formula  space group  system  method  remark  result
C₈H₈N₂Na₂O₁₄U  P1̄  -  r2SCAN+U  -  valence-band separation Ev1 − Ev2 0.19 eV
Ca₆Al₂O  Fm3̄m  -  r2SCAN+D3(BJ)-ATM  -  density of electronic states g(E) within roughly 0.2 eV on either side of the Fermi level 1.010 states/eV per atom
SrAgZn  Imm2  -  DFT (r2SCAN)  -  EFG Vzz (Ag) 4.46 ×10²¹ V/m²; Ag quadrupolar asymmetry parameter ηQ 0.08; EFG Vzz (Zn) 0.74 ×10²¹ V/m²; Zn quadrupolar asymmetry parameter ηQ 0.18; magnitude of the Zn quadrupole coupling constant 2.18 MHz; frequency of the uppermost Zn NQR line 0.650 MHz
K₃Ni₂O₄  Cmcm  -  r2SCAN+U  the magnetic order is undecided  magnetic moment 0.11 μ_B/atom
chalcopyrite ZnSnP2  I-42d  Li on Zn's site  hybrid DFT (HSE06)  -  trap level Et − Ev (0/-) 0.04 eV; trap depth Ec − Et (0/-) 1.63 eV
Ag2SiTe3  Cmc21  -  r2SCAN with spin–orbit coupling  The undoped crystal's own electrons and holes change the coefficient by 10 μV/K or more up to 10¹⁹ per cm³ at 900 K, and the second set's often at heavier doping and lower temperature too. Those values hang on the gap, and on giving electrons and holes the same relaxation time. r2SCAN usually makes a gap too narrow. HSE06 gives these bands a gap of 1.12 eV  intrinsic Seebeck coefficient along the a axis at 600 K -222 μV/K; intrinsic Seebeck coefficient along the a axis at 900 K -94 μV/K; intrinsic b-axis thermopower at 600 K 8 μV/K; intrinsic b-axis thermopower at 900 K 93 μV/K; intrinsic Seebeck coefficient along the c axis at 600 K 36 μV/K; intrinsic Seebeck coefficient along the c axis at 900 K 68 μV/K
Mo₂Ge₃  I4/mmm  -  hybrid DFT (HSE06)  -  lowest optical-branch frequency at the BZ center (negative for an imaginary mode) 114.9 cm⁻¹
In5P4As  I-4  (100) surface, 18.7 Å film  DFT-PBEsol  -  E_surf 0.87 J m⁻²
Ti₃Sn  Pm3̄m  (110)-oriented surface, TiSn-terminated, with 2 Ti beneath  DFT (r2SCAN)  -  work function 4.02 eV
PtNiCoAl₃  P4mm  -  DFT (r2SCAN)  -  lowest optical-branch frequency at the BZ center (negative for an imaginary mode) 83.75 cm⁻¹
C₂₁H₁₄N₂O₂  P1̄  -  hybrid DFT (HSE06)  -  calculated direct gap Eg^dir 1.88 eV; calculated band gap with SOC 1.83 eV
CaLaBeAl3Si4  P3m1  -  DFT (r2SCAN)  -  calculated bandgap energy 0.00 eV
KCdPaCl₆  P3̄1c  -  r2SCAN+rVV10  -  abs(m_spin) on Cd (SOC) 0.34 μ_B; abs(m_spin) on Pa (SOC) 0.98 μ_B; net spin magnetic moment including spin–orbit interaction 1.93 μB per formula unit
NiHf2O6  P212121  -  r2SCAN+U  -  mean atomic volume 10.6 Å³ per atom
Sc₈C₃ON₃  R3̄m  -  DFT (r2SCAN)  -  C11 316 GPa; C12 101 GPa; C13 98.5 GPa; C33 315 GPa; C44 126 GPa; C14 -0.5 GPa
HfPd₆Zn  P4/mmm  -  hybrid DFT (HSE06)  -  heat of formation -0.77 eV/atom